Calculated properties

formula  symmetry  method  remark  result
CuMg31N32NbTi7  P1, triclinic  r2SCANh  -  cell volume 852.5 Å³; number of atoms in the cell 72
Pb2SeSnTe2  P-3m1, trigonal  MACE-MPA-0 (machine-learned potential)  -  volume of the conventional unit cell 196.6 Å³; number of formula units Z 1
NbRuPdPt  Pmmm  r2SCAN  -  volume of the unit cell (4 atoms) 60.16 Å³
S2SnZn  Cm, monoclinic  r2SCAN+D3(BJ)-ATM+SOC  -  conventional cell volume 179.5 Å³; number of atoms in the cell 8; volume per atom 22.44 Å³
Al4Co3Pt  Pmmm, orthorhombic  HSE06  doubtful: a missing or small moment may come from starting with too little spin, or none  cell volume V (8 atoms) 96.00 Å³; volume per atom 12.00 Å³
Fe2SiW  P4/mmm, tetragonal  r2SCAN  -  volume of the unit cell 49.32 Å³; number of atoms in the cell 4
Au4CuGa2Mn  P4/mmm, tetragonal  PBEsol  not the ground state  unit cell volume 123.8 Å³; number of formula units Z 1
Ge3Si  P-6m2, hexagonal  PBEsol  -  volume of the conventional unit cell 177.2 Å³; number of formula units Z 2